Computed values

| compound | space group | method | result |
|---|---|---|---|
| AlFeO3 | #148 | HSE06 | unit-cell volume (hexagonal axes, Z = 6) 279.3 Å³ |
| Li6ZnGe2 | C2/m | r2SCAN | unit-cell volume (Z = 2) 299.3 Å³ |